When WNbC (space group P3m1, no. 156) is calculated with DFT (PBEsol), the bulk modulus B_0 is 282 GPa.
We ran DFT (r2SCAN) on β-Cu2V2O7 (space group C2/c) (at 300 K) and found that its ρc_v is 2.31 MJ/(m³ K).
When AlSbO4 (space group P-421m) is calculated with r2SCAN+rVV10, the total magnetic moment per atom is 0.0 Bohr magnetons per atom.
We ran DFT (r2SCAN) on NiMn2Hf3 (space group P4/mmm, no. 123) and found that its SOC-corrected cohesive energy is 5.01 eV per atom.